DFT results

compound  space group  case  functional  remark  NH3 dissociation barrier relative to the adsorbed molecule at the r2SCAN level [eV]  transition-state energy ETS for dissociative adsorption of NH3 (r²SCAN) [eV]  r2SCAN final-state (FS) energy of NH3 split into neighbouring adsorbates [eV]
Er6CoTe2  Amm2  (011) facet  DFT-r2SCAN  on the first side of (011), next to Er  0.58  -0.297  -2.48